Task: estimate the DFT-r2SCAN result for W3Sm2Si4 (space group #14) (remark: 4f moments left out).
Answer: magnetic moment 0.00 μB per formula unit

Q: What does r2SCAN+D4 give for ZrS3 (space group P21/m)?
A: The magnetic moment is 0.00 μB per formula unit.

Q: What does MS-B86bl give for ErSeBr (space group #59) (remark: not the ground state)?
A: The magnetic moment is 3.00 μB per formula unit.

Task: estimate the r2SCAN+rVV10 result for Pt2MoS6 (space group #12) (remark: another spin order may be lower).
Answer: magnetic moment 2.00 μB per formula unit

Task: estimate the r2SCAN+U result for NiCO3 (nickel carbonate) (space group #33).
Answer: magnetic moment 0.00 μB per formula unit

Q: What does r2SCAN+rVV10 give for CaLiNaCl4 (space group #9)?
A: The magnetic moment is 0.00 μB per formula unit.

Task: estimate the revPBE result for ZnMn6GeC2 (space group #123) (remark: another spin order may be lower).
Answer: magnetic moment 7.63 μB per formula unit

Task: estimate the DFT-r2SCAN result for TlIn3S3 (space group Pnnm).
Answer: magnetic moment 0.00 μB per formula unit

Q: What does DFT-r2SCAN give for Ti3Mo3Sn2B (space group P-62m)?
A: The magnetic moment is 0.00 μB per formula unit.

Task: estimate the r2SCAN+rVV10 result for RuSbS (space group P21/c).
Answer: magnetic moment 0.00 μB per formula unit

Task: estimate the DFT (LDA) result for Ru3Mo (space group #187).
Answer: magnetic moment 0.00 μB per formula unit

Task: estimate the DFT-r2SCAN result for Y2Co2NiB6 (space group Cmmm).
Answer: magnetic moment 0.00 μB per formula unit

Task: estimate the DFT-r2SCAN result for LaCu2Al3 (space group P6/mmm).
Answer: magnetic moment 0.00 μB per formula unit

Q: What does r2SCAN+rVV10 give for HfI2 (space group #11)?
A: The magnetic moment is 0.00 μB per formula unit.

Task: estimate the DFT-r2SCAN result for PtRb2As2 (space group #63).
Answer: magnetic moment 0.00 μB per formula unit

Task: estimate the DFT (LDA) result for TaZrC2 (space group #166).
Answer: magnetic moment 0.00 μB per formula unit

Task: estimate the DFT-PBEsol result for ZnSrGeO4 (space group #82).
Answer: magnetic moment 0.00 μB per formula unit

Q: What does DFT (LDA) give for Co2Lu (space group #227)?
A: The magnetic moment is 0.00 μB per formula unit.

Q: What does DFT-r2SCAN give for Ba3Se2Cl2 (space group #166)?
A: The magnetic moment is 0.00 μB per formula unit.

Task: estimate the DFT (LDA) result for AlAg5NiRu (space group #25) (remark: another spin order may be lower).
Answer: magnetic moment 0.56 μB per formula unit

Task: estimate the DFT-r2SCAN result for NbLa2KO6 (space group #162).
Answer: magnetic moment 0.00 μB per formula unit

Task: estimate the DFT-r2SCAN result for Nd2O6 (space group #175) (remark: 4f moments left out).
Answer: magnetic moment 0.00 μB per formula unit

Q: What does r2SCAN+rVV10 give for ZrMnS4 (space group #10)?
A: The magnetic moment is 0.00 μB per formula unit.

Task: estimate the DFT-r2SCAN result for AuRhMg2 (space group #225).
Answer: magnetic moment 0.00 μB per formula unit

Q: What does DFT-HSE06 give for chalcopyrite cadmium germanium arsenide?
A: The magnetic moment is 0.00 μB per formula unit.

Task: estimate the DFT-r2SCAN result for Ba2ZnGe2OS6 (space group P-421m).
Answer: magnetic moment 0.00 μB per formula unit

Task: estimate the DFT-r2SCAN result for In2ScSe4 (space group #166).
Answer: magnetic moment 0.00 μB per formula unit

Task: estimate the DFT-r2SCAN result for PtSrTeO6 (space group #149).
Answer: magnetic moment 0.00 μB per formula unit

Task: estimate the r2SCAN+U result for NiZn2SeO6 (space group #15) (remark: the magnetic order is undecided).
Answer: magnetic moment 2.0 μB per formula unit

Task: estimate the DFT-PBEsol result for MgBi8Ca8K7Cl48 (space group #1) (remark: the magnetic order is undecided).
Answer: magnetic moment 1.00 μB per formula unit

Task: estimate the DFT-r2SCAN result for nevskite (bismuth monoselenide).
Answer: magnetic moment 0.00 μB per formula unit

Task: estimate the r2SCANh result for α-manganese dioxide.
Answer: magnetic moment 0.00 μB per formula unit